DFT results

Compound & Symmetry & Method & Result \\
\hline
Ti2V2W3 & R-3m & r²SCAN & resistivity times mean free path along worst axis 10.9 ×10⁻¹⁶ Ω m²; spin polarisation of current 17 % \\
Sr2RuIrIn4 & Amm2 & r²SCAN & resistivity times mean free path along worst axis 47.9 ×10⁻¹⁶ Ω m² \\
Mn5B3 & I4/mcm & r²SCAN & resistivity times mean free path along worst axis 21.1 ×10⁻¹⁶ Ω m²; spin polarisation of current -3 % \\
V2MnCo9 & P4/mmm & r²SCAN & resistivity times mean free path along worst axis 20.1 ×10⁻¹⁶ Ω m²; spin polarisation of current -25 % \\
monoclinic CCa2Ge2Os2 & C2/m & r²SCAN & resistivity times mean free path along worst axis 60.4 ×10⁻¹⁶ Ω m² \\
trigonal As2HfTi & P-3m1 & r²SCAN & resistivity times mean free path along worst axis 19.7 ×10⁻¹⁶ Ω m² \\
monoclinic Ba3In2Pd4 & C2/m & r²SCAN & resistivity times mean free path along worst axis 47.7 ×10⁻¹⁶ Ω m² \\
orthorhombic Ag4Ca3Sr3 & Amm2 & r²SCAN & resistivity times mean free path along worst axis 23.6 ×10⁻¹⁶ Ω m² \\
Ti2Fe2CoRhGa2 & P-4m2 & r²SCAN & resistivity times mean free path along worst axis 347 ×10⁻¹⁶ Ω m² \\
monoclinic FeO6PtSr2 & P2_1/c & r2SCAN+U & resistivity times mean free path along worst axis 36.4 ×10⁻¹⁶ Ω m²; spin polarisation of current -100 % \\
Fe2Rh3Ir3 & Pmmm & r²SCAN & resistivity times mean free path along worst axis 13.2 ×10⁻¹⁶ Ω m² \\
orthorhombic Au3InLa & Cmcm & r²SCAN & resistivity times mean free path along worst axis 17.6 ×10⁻¹⁶ Ω m² \\
monoclinic Ir4La3Mg7 & C2/m & r²SCAN & resistivity times mean free path along worst axis 35.6 ×10⁻¹⁶ Ω m² \\
orthorhombic Ir3Mo2V & Pmmm & r²SCAN & resistivity times mean free path along worst axis 7.76 ×10⁻¹⁶ Ω m² \\
orthorhombic Co6Hf5Zn & Immm & r²SCAN & resistivity times mean free path along worst axis 28.0 ×10⁻¹⁶ Ω m²; spin polarisation of current 75 % \\
tetragonal Co3NiPt4 & I4/mmm & r²SCAN & resistivity times mean free path along worst axis 11.0 ×10⁻¹⁶ Ω m²; spin polarisation of current 45 % \\
rhombohedral Cr3MnTa2 & R-3m & r²SCAN & resistivity times mean free path along worst axis 26.2 ×10⁻¹⁶ Ω m² \\
hexagonal Gd2Tl & P6_3/mmc & r²SCAN & resistivity times mean free path along worst axis 34.9 ×10⁻¹⁶ Ω m² \\
Cu2AgAu4 & Pbam & r²SCAN & resistivity times mean free path along worst axis 13.6 ×10⁻¹⁶ Ω m² \\
Sc2Zn3Al3 & Amm2 & r²SCAN & resistivity times mean free path along worst axis 20.7 ×10⁻¹⁶ Ω m² \\
Fe2CoGaC & C2/m & r²SCAN & resistivity times mean free path along worst axis 28.1 ×10⁻¹⁶ Ω m² \\
hexagonal Al5Ba4SnSr & P-6m2 & r²SCAN & resistivity times mean free path along worst axis 82.6 ×10⁻¹⁶ Ω m² \\
La2NiCu3Si4 & P-4m2 & r²SCAN & resistivity times mean free path along worst axis 13.9 ×10⁻¹⁶ Ω m² \\
orthorhombic La3Pd4Sb4 & Immm & r²SCAN & resistivity times mean free path along worst axis 82.4 ×10⁻¹⁶ Ω m² \\